Calculated properties

Q: What does r2SCAN give for ZnSnTeO₆ (P4₂nm, No. 102)?
A: The calculated E_g is 1.6 eV.

Q: What does PBEsol give for ordered Cd₀.₇₅Zn₀.₂₅S (R3m, No. 160)?
A: The cell volume per atom is 23 Å³/atom.

Task: estimate the r²SCAN+rVV10 result for Sn₃AsSe₆ (P2₁/m, No. 11).
Answer: modulus of rigidity (G) 14.7 GPa, modulus of elasticity 38.1 GPa, Poisson's ratio (μ) 0.29, ρ_calc 5.79 g/cc, inverse volume compressibility 27.8 GPa and universal anisotropy index A^U 2.3

Task: estimate the LDA result for KSnAs (P3m1, No. 156).
Answer: frequency of the lowest Γ-point optical mode (negative values denote imaginary frequencies) 96.13 cm-1

Q: What does r2SCAN give for Y2IrPd3Ge4 (P4mm)?
A: The B_0 is 137 GPa.

Q: What does r²SCAN+rVV10 give for K₂DySbTe₄ (P2/m, No. 10)?
A: The cell volume per atom is 35 Å³/atom.

Q: What does r2SCAN give for AuAg₂ (C2/m, No. 12) (-2.25% biaxial strain in the (001) plane, other dimensions held)?
A: The frequency of the lowest Γ-point optical mode (negative values denote imaginary frequencies) is 51.74 cm-1.

Q: What does r²SCAN+rVV10 with HSE06 band edges give for a missing Au atom (V_Au) in BaLaAuSeS₂ (Cmcm, No. 63) (remark: further charges may be stable)?
A: The number of unpaired electrons in the 0 charge state is 1 and the number of unpaired electrons in the -1 charge state is 0.00.

Task: estimate the r²SCAN with HSE06 band edges result for a S-on-Se antisite (S_Se) in Cu₂CdGeSe₂S₂ (C2, No. 5) (in the growth that favours it most).
Answer: defect formation energy E^f for a mid-gap Fermi level 0.05 eV

Q: What does r²SCAN+rVV10 give for Pt2RhS6 (C2/m)?
A: The reflectivity for light of wavelength 450 nm is 41 %, the reflectivity for light of wavelength 550 nm is 37 %, the reflectivity for light of wavelength 633 nm is 38 % and the reflectivity for light of wavelength 650 nm is 38 %.

Q: What does r²SCAN+rVV10 give for C₁₀H₁₀O₆ (C2/c, No. 15)?
A: The ΔE_hull is 218 meV per atom, the cohesive energy E_c is 5.00 eV atom⁻¹ and the ρ_calc is 1.67 g/cc.

Task: estimate the r²SCAN+rVV10 result for Ta₂NbS₆ (C2/m, No. 12).
Answer: elastic tensor component C44 40.7 GPa, elastic tensor component C55 47.1 GPa, elastic tensor component C66 30.8 GPa, elastic tensor component C15 21.1 GPa, elastic tensor component C25 10.6 GPa and elastic tensor component C35 37.5 GPa

Task: estimate the r2SCAN result for inverse spinel Fe₃O₄.
Answer: total magnetic moment per atom 0.6 μB per atom
Measurements on it find a saturation moment per atom of 0.586 μB (approximate).

Q: What does DD-RSH-CAM give for a missing F atom (V_F) in Sr₅CaAl₂O₈F₂ (Fmm2, No. 42)?
A: The (+1/0) level relative to the valence band maximum is 4.74 eV, the (+1/0) level's depth below the conduction band minimum is 3.06 eV, the (0/-1) level relative to the valence band maximum is 5.99 eV and the (0/-1) level's depth below the conduction band minimum is 1.81 eV.

Q: What does r2SCAN give for Gd2HgO4 (C2/m)?
A: The electron band mass is 1.30 m_e.

Q: What does r2SCAN give for Lu₄Hf₃O₁₂ (P1̄, No. 2) (at 600 K)?
A: The median mean free path (MFP) of heat-conducting phonons is 28 nm, the median v_g (heat carriers) is 2.7 km s⁻¹ and the median lifetime of heat-carrying phonons is 8.1 ps.

Q: What does r²SCAN+rVV10 give for Rb₄H₂BrCl (P2/m, No. 10)?
A: The cell volume per atom is 32 Å³/atom.

Q: What does HSE06 give for Zn₂GeSiN₄ (Pmn2₁, No. 31)?
A: The lattice thermal conductivity along the most conductive direction at 300 K from the Boltzmann transport equation with HSE06 is 63.60 W m⁻¹ K⁻¹.

Task: estimate the r2SCAN result for SrCaNF (R3m, No. 160).
Answer: Froehlich coupling parameter of the electron polaron 2.02, stabilisation energy of the electron polaron 106 meV, polaron mass for electrons 0.62 m_e, hole Fröhlich coupling constant 7.67 and ⟨ħω_LO⟩ 51 meV

Task: estimate the HSE06 result for Ba₂PbSrO₄ (P4/mmm, No. 123).
Answer: electron band mass 0.37 m_e

Task: estimate the r²SCAN+rVV10 result for Ba₂Ca₂BiSbS (I4mm, No. 107) (remark: without LO-TO splitting).
Answer: highest optical phonon frequency at Γ 386 cm-1

Q: What does r²SCAN+rVV10 give for C₁₅H₁₉NO₅ (P1̄, No. 2)?
A: The main component V_zz of the EFG tensor at N is -2.64 ×10²¹ V/m², the η of the EFG at N is 0.10, the magnitude of the N quadrupole coupling constant is 1.30 MHz and the highest NQR transition frequency for N is 1.01 MHz.

Task: estimate the r²SCAN+rVV10 result for RbK2GeSe3 (C2/m).
Answer: Rb 4p orbital occupancy per atom 6.0, occupied Rb 4p band centre relative to the VBM -10.57 eV, K 3p orbital occupancy per atom 6.0, occupied K 3p band centre relative to the VBM -13.49 eV, Ge 4s orbital occupancy per atom 1.3 and occupied Ge 4s band centre relative to the VBM -8.71 eV

Task: estimate the PBEsol result for NaSr₂InBr₆ (R3, No. 146).
Answer: electron band mass 0.88 m_e